First-principles data

Task: estimate the r2SCAN result for CuMnOSe (space group Pmmn).
Answer: computed band gap 0.0 eV

Q: What does HSE06@PBE give for Ge3 O8 Pb1 (space group C2/m) (+1.6% axial strain in the [010] direction)?
A: The computed band gap is 1.9 eV.

Task: estimate the HSE06 result for CuSeO4 (space group P-1).
Answer: computed band gap 4.1 eV

Q: What does HSE06 give for Ga2 O4 Pb1 (space group Ama2)?
A: The computed band gap is 4.8 eV.

Q: What does HSE06 give for Pd3S2 (space group R32)?
A: The computed band gap is 0.0 eV.

Q: What does optB88-vdW give for Cd3 Pd2 (space group P-3m1)?
A: The computed band gap is 0.0 eV.

Q: What does r2SCAN give for ordered YSe1.75S0.25 (space group P1)?
A: The computed band gap is 0.2 eV.

Q: What does HSE06 give for PaSiBr (space group R-3m)?
A: The computed band gap is 0.0 eV.